Calculated properties

| formula | space group | system | theory | remark | result |
|---|---|---|---|---|---|
| Fm-3m YN(100) on P42/mnm SnO2(100), fit 2 | - | - | r2SCAN+rVV10 with HSE06 band edges | - | valence band offset (film relative to the substrate) 2.81 eV; conduction band offset (film relative to the substrate) 1.02 eV |
| tetragonal Ti₂MoAl₅ | I4/mmm | - | GGA-PBEsol | - | lowest q = 0 optical phonon frequency ν_opt (minus sign if imaginary) 149.2 cm⁻¹ |
| orthorhombic Hf₃Ti₂Cu₃ | Immm | - | r²SCAN | - | mean Bader charge on hafnium atoms 0.92 e; mean Bader charge on titanium atoms 0.60 e; mean Bader charge on copper atoms -1.32 e |
| monoclinic LuScAl₂O₆ | P2₁/m | - | HSE | - | computed smallest direct gap 6.90 eV |
| Y2Pt4Zn3Al | P-4m2 | - | r²SCAN | - | wavelength of the dip in reflectivity 410 nm; reflectance at the dip 40 % |
| orthorhombic In₂S | Cmcm | - | HSE | - | lowest q = 0 optical phonon frequency ν_opt (minus sign if imaginary) -35.35 cm⁻¹ |
| M-type YTaO₄ | - | - | r²SCAN | - | gravimetric heat capacity (T = 300 K) 0.344 kJ/(kg K) |
| orthorhombic LiCaBi (100) | Pnma | film 11.5 angstroms in thickness | r2SCAN+D3(BJ)-ATM | - | surface ionization potential (IP) 3.5 eV |
| hexagonal RbCdSb | P6₃/mmc | - | r2SCAN+rVV10 | - | main component Vzz of the EFG tensor at Rb -1.30 ×10²¹ V/m²; rubidium electric field gradient (EFG) asymmetry parameter 0.00; magnitude of e²qQ/h at the Rb site 4.20 MHz; max. NQR freq. (Rb) 2.10 MHz; main component Vzz of the EFG tensor at Cd 21.1 ×10²¹ V/m²; cadmium electric field gradient (EFG) asymmetry parameter 0.00 |
| monoclinic Ga₄TiO₈ | C2/m | point defect Si_Ga, Wyckoff 4i, x = 0.46, y = 0, z = 0.29, growth conditions giving the defect its lowest formation energy | r2SCAN with HSE06 band edges | further charges may be stable | ΔEf(q = +1) with the Fermi energy at the VBM -3.27 eV; ΔEf(q = 0) with the Fermi energy at the VBM 0.22 eV |
| hexagonal CaNb₂S₆ | P-62m | - | r²SCAN | - | computed energy gap 0.0 eV |
| monoclinic Sr₃Al₂Si₄ | C2/m | - | r²SCAN | - | average volume per atom 24 Å^3/atom |
| monoclinic Ba₅Sr | Cm | - | r²SCAN | - | computed energy gap 0.0 eV |
| rhombohedral Cs₃K₃MnBr₈ | R-3m | - | r2SCAN+U+rVV10 | - | average volume per atom 41 Å^3/atom |
| rhombohedral In₃Al₂P₂As₃ | R3m | - | r²SCAN | - | lowest q = 0 optical phonon frequency ν_opt (minus sign if imaginary) 37.35 cm⁻¹ |
| cubic BaLaFeTiO₆ | F-43m | - | r2SCAN + SOC | - | MAE per unit volume -0.066 MJ/m³; MCA energy -0.052 meV per magnetic atom |